K2NiO2 (space group I4/mmm) | r2SCAN+U | gap slope with pressure -38.0 meV/GPa | theoretical gap slope with log volume 1.25 eV | theoretical least direct gap slope with log volume 0.86 eV | log moment slope with log volume 0.05 | hydrostatic bulk modulus 32.9 GPa
LaZr9O20 (space group P1) | r2SCAN | gap slope with pressure -1.3 meV/GPa | theoretical gap slope with log volume 0.25 eV | hydrostatic bulk modulus 197 GPa
InPS4 (space group I-4) | r2SCAN | gap slope with pressure -17.1 meV/GPa | theoretical gap slope with log volume 0.37 eV | theoretical least direct gap slope with log volume -0.04 eV | hydrostatic bulk modulus 21.5 GPa
Cd2GeAs4 (space group Pnma) | r2SCAN | gap slope with pressure 79.2 meV/GPa | theoretical gap slope with log volume -3.89 eV | theoretical least direct gap slope with log volume -4.30 eV | hydrostatic bulk modulus 49.1 GPa
YScNi2Sb2 (space group Pm) | r2SCAN | gap slope with pressure 4.1 meV/GPa | theoretical gap slope with log volume -0.43 eV | theoretical least direct gap slope with log volume -0.41 eV | hydrostatic bulk modulus 104 GPa
Al3BN4 (space group Cm) | r2SCAN | gap slope with pressure 28.1 meV/GPa | theoretical gap slope with log volume -6.46 eV | theoretical least direct gap slope with log volume -6.46 eV | hydrostatic bulk modulus 230 GPa
Sr3NbAs3O (space group Pnma) | r2SCAN+rVV10 | gap slope with pressure -15.2 meV/GPa | theoretical gap slope with log volume 0.74 eV | theoretical least direct gap slope with log volume 0.75 eV | hydrostatic bulk modulus 48.5 GPa
C13H13F3O2 (space group P-1) | r2SCAN+rVV10 | gap slope with pressure -43.3 meV/GPa | theoretical gap slope with log volume 0.52 eV | theoretical least direct gap slope with log volume 0.52 eV | hydrostatic bulk modulus 12.0 GPa